Simulation summary

formula, space group, functional, remark, total spin moment [μB/formula unit]
chalcopyrite NaPN2, -, HSE06, -, 0.00
Nb2YGdO8, I-4m2, N12-SX, another spin order may be lower, 7.00
Be2Sr3Ba3O8, P1, r2SCAN, -, 0.00
Tc3MnSr2O9, Pnma, r²SCAN+U, -, 0.00
Ge2IrSi21O48, C2, r2SCAN, the magnetic order is undecided, 1.00
NaAgFeBr4, P2/m, LAK, another spin order may be lower, 4.00
Pt4FeMnTi2, Cmmm, PBEsol, another spin order may be lower, 5.54
Rb3AsTeSeS2, Pnma, HSE06, -, 0.00